Simulation summary

| crystal | space group | system | method | result |
|---|---|---|---|---|
| Ni2VSn | C2/m | - | r2SCAN | energy above hull (E_hull) 84 meV/atom; cohesive energy Ec 4.44 eV per atom; D(EF) 0.61 per eV per atom; bare linear specific-heat coefficient γb 5.72 mJ/(mol K²); ρ_calc 8.75 g/cm³; spin-orbit-corrected formation energy per atom -0.131 eV per atom |
| WRh3Ga2 | P4/mmm | - | r2SCAN | energy above hull (E_hull) 30 meV/atom; cohesive energy Ec 5.52 eV per atom; D(EF) 0.44 per eV per atom; bare linear specific-heat coefficient γb 6.18 mJ/(mol K²); ρ_calc 12.63 g/cm³; spin-orbit-corrected formation energy per atom -0.514 eV per atom |
| CaCuIn2 | Cmcm | - | r2SCAN | constant-volume heat capacity at 50 K 42.8 J/(mol K); constant-volume heat capacity at 100 K 76.8 J/(mol K); constant-volume heat capacity at 200 K 92.8 J/(mol K); constant-volume heat capacity at 298 K 96.8 J/(mol K); constant-volume heat capacity at 600 K 98.8 J/(mol K); constant-volume heat capacity at 1000 K 99.6 J/(mol K) |
| HfV8W3 | P3m1 | - | r2SCAN | energy above hull (E_hull) 23 meV/atom; cohesive energy Ec 5.68 eV per atom; D(EF) 0.52 per eV per atom; bare linear specific-heat coefficient γb 14.8 mJ/(mol K²); ρ_calc 10.83 g/cm³; spin-orbit-corrected formation energy per atom -0.038 eV per atom |
| Heusler LuCu2In | Fm-3m | - | r2SCAN | energy above hull (E_hull) 39 meV/atom; cohesive energy Ec 3.98 eV per atom; D(EF) 0.33 per eV per atom; bare linear specific-heat coefficient γb 3.08 mJ/(mol K²); ρ_calc 10.12 g/cm³ |
| V2S5 | P2_1/m | -0.5% axial strain in the [010] direction | PBEsol+DMFT | γel 1.344 mJ/(mol K²) |
| Y7Pt2S2 | Imm2 | - | r2SCAN | energy above hull (E_hull) 70 meV/atom; cohesive energy Ec 5.50 eV per atom; D(EF) 0.71 per eV per atom; bare linear specific-heat coefficient γb 18.5 mJ/(mol K²); ρ_calc 6.60 g/cm³; spin-orbit-corrected formation energy per atom -1.306 eV per atom |
| HfNbSnS6 | Cm | - | PBEsol+DMFT | γel 6.345 mJ/(mol K²) |